Calculated properties

When Cu12Sb4S13 tetrahedrite is calculated with optB86b-vdW, the lattice constant a is 10.303 Å. In the lab, it shows a = 10.327 Å (tetrahedrite).
When orthorhombic RbKAuAs (space group Ama2) (at 6 GPa) is calculated with DFT-r2SCAN, the lattice constant a is 5.847 Å, the lattice constant b is 7.472 Å, the lattice constant c is 9.579 Å, the density is 6.293 g/cm³, the mean distance to the nearest neighbour is 2.869 Å and the shortest distance from Au to its first shell of neighbours is 2.484 Å.
When monoclinic Pt2NiAgCu8 (space group P2/m) is calculated with DFT-r2SCAN, the lattice constant a is 5.201 Å, the lattice constant b is 3.693 Å and the lattice constant c is 8.180 Å.
When monoclinic sodium triborate (NaB3O5) (space group P21/c) is calculated with revTPSS, the lattice constant a is 9.167 Å, the lattice constant b is 11.096 Å, the lattice constant c is 12.164 Å and the cell angle β is 90.76 degrees.
We ran DFT-HSE06 on substitutional O on the F site in trigonal Ba2MgF6 (space group P-3m1) (1 in 18) and found that its lattice constant a is 5.789 Å, its lattice constant c is 4.519 Å, its mean distance from the doped site to its nearest neighbour is 2.068 Å and its change in volume per atom is 0.651 %.
When rocksalt strontium monosulfide (space group Fm-3m) is calculated with BLYP, the lattice constant a is 6.143 Å. In experiments on SrS (Fm-3m), a = 6.024 Å (rock-salt (B1)).
We ran DFT-r2SCAN on substitutional Cd on the Au site in orthorhombic CaAuBi (space group Cmc21) (1 in 8) (remark: doubtful: the cells may differ in a second way, such as a distortion that only some of them made, so their differences needn't come from the stated change) and found that its lattice constant a is 4.778 Å, its lattice constant b is 8.328 Å, its lattice constant c is 8.227 Å and its change in volume per atom is 4.138 %.
When monoclinic Na2Hf2O5 (space group C2/m) is calculated with DFT-r2SCAN, the lattice constant a is 12.62 Å, the lattice constant b is 3.857 Å, the lattice constant c is 6.078 Å, the density is 5.432 g/cm³, the mean distance to the nearest neighbour is 2.014 Å and the β of the conventional cell is 93.71 °.